Calculated properties

r2SCAN with spin–orbit coupling gives AlGaInSb3 (space group Imm2, No. 44) (remark: The undoped crystal's own electrons and holes change the coefficient by 10 μV/K or more up to 10¹⁸ per cm³ at 600 K and up to 10¹⁹ at 900 K, and the second set's often at heavier doping and lower temperature too. Those values, of which some even have their sign reversed, hang on the gap, and on giving electrons and holes the same relaxation time. r2SCAN usually makes a gap too narrow. HSE06 gives these bands a gap of 0.72 eV) a undoped Seebeck coefficient with scattering by density of states (300 K) of -740 μV/K, a undoped Seebeck coefficient with scattering by density of states (600 K) of -376 μV/K and a undoped Seebeck coefficient with scattering by density of states (900 K) of -254 μV/K.

r2SCAN with spin–orbit coupling predicts that TiSb2 (space group I4/mcm) (remark: The undoped crystal's own electrons and holes change the coefficient by 10 μV/K or more up to 10²¹ per cm³ at 300 K, up to 10²¹ at 600 K and up to 10²¹ at 900 K, and the second set's often at heavier doping and lower temperature too. Those values, of which some even have their sign reversed, hang on the overlap, and on giving electrons and holes the same relaxation time. HSE06 gives these bands no gap) has a undoped Seebeck coefficient with scattering by density of states (300 K) of 9 μV/K, a undoped Seebeck coefficient with scattering by density of states (600 K) of 18 μV/K and a undoped Seebeck coefficient with scattering by density of states (900 K) of 21 μV/K.

HSE06 with spin–orbit coupling gives HfS2 (hafnium(IV) sulfide) (space group R-3m, No. 166) a undoped Seebeck coefficient with scattering by density of states (900 K) of -220 μV/K.

r2SCAN with spin–orbit coupling gives ordered BeSn0.5Ge0.5As2 (space group I-4, No. 82) (remark: The undoped crystal's own electrons and holes change the coefficient by 10 μV/K or more up to 10¹⁸ per cm³ at 900 K, and the second set's often at heavier doping and lower temperature too. Those values hang on the gap, and on giving electrons and holes the same relaxation time. r2SCAN usually makes a gap too narrow. HSE06 gives these bands a gap of 1.19 eV) a undoped Seebeck coefficient with scattering by density of states (600 K) of 278 μV/K and a undoped Seebeck coefficient with scattering by density of states (900 K) of 169 μV/K.

r2SCAN with spin–orbit coupling predicts that ordered ZnTe0.5S0.5 (space group Cm, No. 8) has a undoped Seebeck coefficient with scattering by density of states (900 K) of -835 μV/K.

r2SCAN with spin–orbit coupling gives AuSb2S2 (space group P21/m) (remark: The undoped crystal's own electrons and holes change the coefficient by 10 μV/K or more up to 10²¹ per cm³ at 300 K, up to 10²¹ at 600 K and up to 10²¹ at 900 K, and the second set's often at heavier doping and lower temperature too. Those values hang on the overlap, and on giving electrons and holes the same relaxation time. r2SCAN can close a real gap. HSE06 gives these bands no gap) a undoped Seebeck coefficient with scattering by density of states (300 K) of 16 μV/K, a undoped Seebeck coefficient with scattering by density of states (600 K) of 17 μV/K and a undoped Seebeck coefficient with scattering by density of states (900 K) of 17 μV/K.

HSE06 with spin–orbit coupling gives CuIn3P2S2 (space group P-4m2) a undoped Seebeck coefficient with scattering by density of states (600 K) of -817 μV/K and a undoped Seebeck coefficient with scattering by density of states (900 K) of -527 μV/K.

r2SCAN with spin–orbit coupling predicts that Ba4Au2AsP (space group P2/m) (remark: The undoped crystal's own electrons and holes change the coefficient by 10 μV/K or more up to 10¹⁹ per cm³ at 600 K and up to 10²⁰ at 900 K, and the second set's often at heavier doping and lower temperature too. Those values, of which some even have their sign reversed, hang on the gap, and on giving electrons and holes the same relaxation time. r2SCAN usually makes a gap too narrow. HSE06 gives these bands a gap of 0.93 eV) has a undoped Seebeck coefficient with scattering by density of states (600 K) of -543 μV/K and a undoped Seebeck coefficient with scattering by density of states (900 K) of -359 μV/K.

r2SCAN with spin–orbit coupling gives InO (indium(II) oxide) (space group I4/mmm, No. 139) a undoped Seebeck coefficient with scattering by density of states (600 K) of -881 μV/K and a undoped Seebeck coefficient with scattering by density of states (900 K) of -592 μV/K.

HSE06 with spin–orbit coupling gives HgKSb (space group P6_3/mmc, No. 194) a undoped Seebeck coefficient with scattering by density of states (300 K) of -486 μV/K, a undoped Seebeck coefficient with scattering by density of states (600 K) of -268 μV/K and a undoped Seebeck coefficient with scattering by density of states (900 K) of -199 μV/K.

HSE06 with spin–orbit coupling gives SnP3 (space group R-3m) a undoped Seebeck coefficient with scattering by density of states (300 K) of 5 μV/K, a undoped Seebeck coefficient with scattering by density of states (600 K) of 10 μV/K and a undoped Seebeck coefficient with scattering by density of states (900 K) of 12 μV/K.

HSE06 with spin–orbit coupling gives Ba4BiOSb (space group I4mm, No. 107) a undoped Seebeck coefficient with scattering by density of states (600 K) of -147 μV/K and a undoped Seebeck coefficient with scattering by density of states (900 K) of -114 μV/K.

r2SCAN with spin–orbit coupling gives wurtzite-derived beta-copper(I) gallium oxide (remark: The undoped crystal's own electrons and holes change the coefficient by 10 μV/K or more up to 10²⁰ per cm³ at 600 K and up to 10²¹ at 900 K, and the second set's often at heavier doping and lower temperature too. Those values, of which some even have their sign reversed, hang on the gap, and on giving electrons and holes the same relaxation time. r2SCAN usually makes a gap too narrow. HSE06 gives these bands a gap of 1.53 eV; The holes are so heavy that they may hop rather than move in bands, which the calculation assumes) a undoped Seebeck coefficient with scattering by density of states (300 K) of -832 μV/K, a undoped Seebeck coefficient with scattering by density of states (600 K) of -407 μV/K and a undoped Seebeck coefficient with scattering by density of states (900 K) of -274 μV/K.

r2SCAN with spin–orbit coupling gives HgSe4SiTl2 (space group I-42m, No. 121) (remark: The undoped crystal's own electrons and holes change the coefficient by 10 μV/K or more up to 10¹⁸ per cm³ at 900 K, and the second set's often at heavier doping and lower temperature too. Those values hang on the gap, and on giving electrons and holes the same relaxation time. r2SCAN usually makes a gap too narrow. HSE06 gives these bands a gap of 1.10 eV) a undoped Seebeck coefficient with scattering by density of states (600 K) of -482 μV/K and a undoped Seebeck coefficient with scattering by density of states (900 K) of -372 μV/K.

r2SCAN with spin–orbit coupling gives CaGe2Pt (space group Immm, No. 71) (remark: The undoped crystal's own electrons and holes change the coefficient by 10 μV/K or more up to 10²¹ per cm³ at 300 K, up to 10²¹ at 600 K and up to 10²¹ at 900 K, and the second set's often at heavier doping and lower temperature too. Those values, of which some even have their sign reversed, hang on the overlap, and on giving electrons and holes the same relaxation time. HSE06 gives these bands no gap) a undoped Seebeck coefficient with scattering by density of states (300 K) of -8 μV/K, a undoped Seebeck coefficient with scattering by density of states (600 K) of -6 μV/K and a undoped Seebeck coefficient with scattering by density of states (900 K) of -6 μV/K.